First-principles data

We ran r2SCAN+rVV10 on La2ICl2 [C2/m] and found that its unit cell volume (20 atoms) is 660.8 Å³. When Ga2Zr2Y [P4/mbm] is calculated with DFT-r2SCAN, the unit cell volume (Z = 2) is 213.8 Å³. When RhNi2Mg3 [P4/mmm] is calculated with MACE-MPA-0 (machine-learned potential), the unit cell volume is 87.44 Å³ and the number of formula units Z is 1. We ran DFT-r2SCAN on PaCd2BiO6 [R3] and found that its unit cell volume (hexagonal axes) is 450.9 Å³ and its number of formula units Z is 3.